Calculated properties

Crystal; Space group; Case; Theory; Remark; Result
Na2PdBr5; Cmcm, no. 63; -; r²SCAN+rVV10; -; "mean Bader charge (Na) 0.87 e; mean Bader charge (Pd) 0.63 e; mean Bader charge (Br) -0.47 e"
Zr2Co3Ni; R-3m, no. 166; -; DFT-r2SCAN; -; "magnetisation 0.46 T; spin polarisation at Fermi level -4 %"
CsNbO(P2O7); P2_1/c, no. 14; -; DFT-r2SCAN; -; electron effective mass 7.10 m_e
Sr3S2I2; C2/m, no. 12; -; r²SCAN+rVV10; -; "quadrupole coupling size (I) 136 MHz; highest NQR line (I) 36.2 MHz"
CaY3ZnInSe8; Pmn2_1, no. 31; -; r²SCAN+rVV10; -; magnetic moment 0.00 μB/atom
Ba2Ga5Sn3; C2/c, no. 15; -; DFT-r2SCAN; -; "elastic constant (C11) 68.6 GPa; elastic constant (C12) 28.6 GPa; elastic constant (C13) 50.8 GPa; elastic constant (C22) 85.6 GPa; elastic constant (C23) 22.8 GPa; elastic constant (C33) 71.3 GPa"
1T-platinum disulfide; -; phosphorus-for-sulfur substitution (PS); r²SCAN+rVV10 with HSE06 band edges; -; "transition level above valence band (0/-1) 0.29 eV; transition level below conduction band (0/-1) 0.94 eV"
Hf2CSb; R-3m, no. 166; silicon-for-antimony substitution (SiSb), 1-in-7 replacement; DFT-HSE06; -; density of states within about 0.4 eV of the Fermi level 0.422 states/eV per atom
eta-Nb3Fe3N; -; (100) face, terminated by half a plane of Nb, with Nb beneath; DFT-r2SCAN; -; outer atoms move out from slab middle (Nb) -0.32 Å
TiSi2O6; C2/c, no. 15; aluminum-for-silicon substitution (AlSi); r²SCAN with HSE06 band edges; further charges may be stable; "zero phonon line (electron capture at charge 0) 3.62 eV; relaxation energy (electron capture at charge 0) 1.22 eV; mean phonon energy (electron capture at charge 0) 87 meV; lower bound on the Huang Rhys factor (electron capture at charge 0) 14.0; classical barrier to nonradiative capture (electron capture at charge 0) 1.18 eV; emission peak if radiative (electron capture at charge 0) 2.40 eV"
CoPd2Be15; P3m1, no. 156; -; DFT-r2SCAN; -; volume 8.6 Å³/atom
Al2SnSe; I-42d, no. 122; (110) biaxial strain, ε = +2%; DFT-PBEsol; -; lowest optical phonon at the zone centre (negative if imaginary) 63.20 cm⁻¹